compound  symmetry  method  result
Ca5Sn3H  I4/mcm  r2SCAN  elastic shear modulus 25.7 GPa; tensile modulus 63.5 GPa; Poisson ratio (ν) 0.23; mass density 3.72 g/cm^3; bulk modulus of elasticity 39.3 GPa; elastic anisotropy index Aᵁ 0.35
YZr2Sn  Cmcm  r2SCAN  elastic shear modulus 47 GPa; tensile modulus 118 GPa
Pd2AgAu9  P4/mmm  r2SCAN  elastic shear modulus 23.5 GPa; tensile modulus 66.9 GPa; Poisson ratio (ν) 0.43; mass density 17 g/cm^3; bulk modulus of elasticity 152 GPa; elastic anisotropy index Aᵁ 1.0
Sr3Zn2Al4  C2/m  r2SCAN  elastic shear modulus 31.8 GPa; tensile modulus 76.1 GPa; Poisson ratio (ν) 0.20; mass density 3.59 g/cm^3; bulk modulus of elasticity 41.3 GPa; elastic anisotropy index Aᵁ 0.42